Formula, Symmetry, Theory, Electron mass (in the ab plane) [m_e], Electron mass (along c) [m_e]
SrMg3Cl8 (strontium magnesium chloride), R-3m, r2SCAN+rVV10, 0.50, 0.43